Computed values

formula, symmetry, case, method, remark, peak emission energy Eem of the defect [eV], classical carrier capture barrier ΔEb [eV]
cubic CO2, "Pa-3, cubic", Be(C) center, "r2SCAN+rVV10, against HSE06's band edges", relaxed again to a volume 8% smaller than its try's, 1.24, 0.32